Q: What does r²SCAN give for amorphous (La2O3)0.517(SiO2)0.333(Al2O3)0.15 (remark: a learned potential made the glass)?
A: The calculated band gap including tail states is 4.207 eV.

Q: What does HSE06 give for amorphous Si66Y26Al8 oxide (remark: a learned potential made the glass)?
A: The calculated band gap including tail states is 6.007 eV.